1. Ir₂RhCo₂ [Cmcm]: HISS (remark: doubtful: the cell isn't fully relaxed; another spin order may be lower) total magnetic moment 5.31 μB per formula unit
2. RbLiCl₂ [P3₁21]: r2SCAN meta-GGA total magnetic moment 0.00 μB per formula unit
3. Lu₃P₂S [P-3m1]: r2SCAN meta-GGA total magnetic moment 0.00 μB per formula unit
4. BaMg₃Pt [Pm-3m]: r2SCAN meta-GGA total magnetic moment 0.35 μB per formula unit